DFT results

Cd3HgSe4 in I-42m, no. 121 / PET-OMAD-S (machine-learned potential) / conventional cell volume: 452.8 Å³ / number of formula units Z: 2 / volume per atom: 28.30 Å³
Ag2Bi2SeS3 in R-3m / PET-OMat-S (machine-learned potential) / volume of the conventional unit cell (hexagonal axes): 1119 Å³ / number of formula units Z: 6
Rb2(OH)2·H2O in P1 / r2SCAN+rVV10 / cell volume: 226.4 Å³ / number of formula units Z: 2
La3InB in Pm-3m, no. 221 / r²SCAN / unit cell volume: 152.9 Å³ / number of atoms in the cell: 5
Cu2ZnSnS4 in I-4 / r2SCANh / conventional cell volume (Z = 2): 316.8 Å³
C28H2O10N28S4 in C2/m, no. 12 / HSE06+D3 / conventional cell volume (Z = 2): 1863 Å³
Ag16ScGa7B8Se32 in I-4 / HSE / volume of the unit cell (128 atoms): 2849 Å³ / volume per atom: 22.26 Å³
rock-salt LiCl / GGA-PBEsol / unit cell volume: 129.6 Å³ / number of atoms in the cell: 8
Al4SnO8 in C2/m, no. 12 / GGA-PBEsol / volume of the unit cell: 276.2 Å³ / number of formula units Z: 2 / volume per atom: 10.62 Å³
K2NaCrF6 in Fm-3m / MACE-MPA-0 (machine-learned potential) / volume of the unit cell: 611.6 Å³ / number of formula units Z: 4 / volume per atom: 15.29 Å³
Ag2CuMnO4 in C2/m, no. 12 / GGA-PBE / conventional cell volume (16 atoms): 200.2 Å³
Y2RuZn2 in I4/mmm, no. 139 / BEEF-vdW / volume of the unit cell: 206.5 Å³ / number of atoms in the cell: 10